First-principles data

Formula & Space group & Functional & Total magnetic moment per formula unit [μB] \\
\hline
lanthanum dioxide carbonate & Cmcm, #63 & DFT (r2SCAN) & 0.00 \\